DFT results

* Zr3Ir5 in Cmmm: DFT-r2SCAN single-crystal elastic constant C11 349 GPa, single-crystal elastic constant C12 187 GPa, single-crystal elastic constant C13 208 GPa, single-crystal elastic constant C22 339 GPa, single-crystal elastic constant C23 163 GPa, single-crystal elastic constant C33 330 GPa
* VN3S2Br2 in P-1: r2SCAN+rVV10 single-crystal elastic constant C24 -4.4 GPa, single-crystal elastic constant C25 4.1 GPa, single-crystal elastic constant C26 -4.5 GPa, single-crystal elastic constant C34 -4.1 GPa, single-crystal elastic constant C35 -2.2 GPa, single-crystal elastic constant C36 2.4 GPa
* SrY5Mg6 in Immm: DFT-r2SCAN single-crystal elastic constant C11 84.6 GPa, single-crystal elastic constant C12 31.6 GPa, single-crystal elastic constant C13 2.1 GPa, single-crystal elastic constant C22 53.9 GPa, single-crystal elastic constant C23 33.5 GPa, single-crystal elastic constant C33 80.5 GPa
* Li3Nb4O12 in P1: DFT-r2SCAN single-crystal elastic constant C24 10.6 GPa, single-crystal elastic constant C25 0.2 GPa, single-crystal elastic constant C26 7.2 GPa, single-crystal elastic constant C34 3.0 GPa, single-crystal elastic constant C35 3.3 GPa, single-crystal elastic constant C36 -4.0 GPa
* Pb9TiO11 in P4: r2SCAN+rVV10 and r2SCAN single-crystal elastic constant C11 134 GPa, single-crystal elastic constant C12 39.0 GPa, single-crystal elastic constant C13 24.7 GPa, single-crystal elastic constant C33 17.7 GPa, single-crystal elastic constant C44 25.6 GPa, single-crystal elastic constant C66 27.1 GPa
* ordered Ca3Sb1.5As0.5 in P21/c: r2SCAN+rVV10 single-crystal elastic constant C44 14.7 GPa, single-crystal elastic constant C55 8.9 GPa, single-crystal elastic constant C66 18.7 GPa, single-crystal elastic constant C15 -1.5 GPa, single-crystal elastic constant C25 -4.0 GPa, single-crystal elastic constant C35 0.5 GPa
* Ti10MnSb5 in I422: DFT-r2SCAN single-crystal elastic constant C11 233 GPa, single-crystal elastic constant C12 89.7 GPa, single-crystal elastic constant C13 56.3 GPa, single-crystal elastic constant C33 209 GPa, single-crystal elastic constant C44 47.7 GPa, single-crystal elastic constant C66 85.8 GPa
* Pr(SO4)Cl in P21/c: DFT-r2SCAN single-crystal elastic constant C44 30.6 GPa, single-crystal elastic constant C55 28.5 GPa, single-crystal elastic constant C66 34.1 GPa, single-crystal elastic constant C15 5.3 GPa, single-crystal elastic constant C25 9.1 GPa, single-crystal elastic constant C35 3.7 GPa